formula; symmetry; case; functional; remark; result
trigonal As2KRbSn2; No. 156; -; r2SCAN+rVV10; -; calculated lowest direct energy gap with spin–orbit effects 0.65 eV
monoclinic AgCu2In5; No. 8; -; rMS-RPBEl; -; calculated bandgap energy 0.0 eV
trigonal Ag2Cl9Cs3Ni; No. 164; -; r2SCAN+U+rVV10; -; "NN Ni–Cl separation 2.41 Å; NN Ag–Cl separation 2.54 Å; NN Cs–Cl separation 3.55 Å"
monoclinic Ac2O6Rb3Tl; No. 12; -; r²SCAN; -; volume 20 A^3/atom
monoclinic Mg3SeTe2; No. 9; -; BLYP; doubtful; reciprocal of the direction-averaged inverse hole effective mass 0.579 m_0
hexagonal BiMg2N; No. 194; -; r²SCAN; -; "G-modulus 36 GPa; modulus of elasticity in tension 93 GPa"
orthorhombic CuRb2S4V; No. 70; -; r2SCAN+rVV10; -; "Rb-site Vzz -0.91 ×10²¹ V/m²; ηQ(Rb) 0.92; magnitude of e²qQ/h at the Rb site 2.94 MHz; highest-frequency Rb NQR line 1.67 MHz; Cu-site Vzz -1.56 ×10²¹ V/m²; ηQ(Cu) 0.45"
orthorhombic Cr2V3W7; No. 71; +3.6% biaxial strain in (100), no Poisson relaxation; PET-OMAD-S (machine-learned potential); -; "energy relative to the unstrained structure 60.94 meV/atom; average in-plane stress (tensile positive) 17.71 GPa"